Computed values

Calculations on rhombohedral MnNiF₆ in R3̄ with r2SCAN+U yield a m_e* (DOS) of 6.1 mₑ, an effective DOS N_c (T = 300 K) of 3.8e+20 cm⁻³, a CB1–CB2 separation within the CBM spin channel of 0.30 eV, an energy of the opposite-spin conduction band minimum above the CBM of 0.96 eV, an effective hole mass of 11 mₑ and a hole DOS mass m_dh of 13 mₑ. With r2SCAN+rVV10, we obtain for 1T-NiTe₂ a spin magnetic moment μ_S on the nickel atom of 0.00 μ_B. Calculations on monoclinic VO₃ in C2/m with HSE yield a calculated band gap of 2.04 eV. Calculations on a tetragonal CuMnAs(001)/trigonal Si₃N₄(101̄0) junction with r2SCAN+rVV10 yield a minimum atom–atom distance between film and substrate of 1.88 Å and an interfacial dipole energy of -0.259 eV.